Computed values

Calculations on Y6In2C (No. 225) with r²SCAN (remark: metallic, and in good metals electrons carry most of the heat) yield a bulk over shear modulus of 1.37, a longitudinal sound speed of 4.67 km/s, a transverse sound speed of 2.84 km/s, a mean sound speed of 3.14 km/s, a Debye temperature of 314 K and a minimum lattice thermal conductivity of 0.65 W/(m K). Calculations on Cs5S2F (No. 15) with r²SCAN+rVV10 yield a bulk over shear modulus of 2.58, a longitudinal sound speed of 2.48 km/s, a transverse sound speed of 1.25 km/s, a mean sound speed of 1.40 km/s, a Debye temperature of 126 K and a minimum lattice thermal conductivity of 0.25 W/(m K). With r²SCAN, we obtain for VRh3Al2 (No. 123) (remark: metallic, and in good metals electrons carry most of the heat) a bulk over shear modulus of 1.93, a longitudinal sound speed of 6.51 km/s, a transverse sound speed of 3.61 km/s, a mean sound speed of 4.02 km/s, a Debye temperature of 504 K and a minimum lattice thermal conductivity of 1.4 W/(m K). With r²SCAN+rVV10, we obtain for KPt2Se3 (No. 166) a bulk over shear modulus of 2.02, a longitudinal sound speed of 2.81 km/s, a transverse sound speed of 1.53 km/s, a mean sound speed of 1.71 km/s, a Debye temperature of 174 K and a minimum lattice thermal conductivity of 0.38 W/(m K).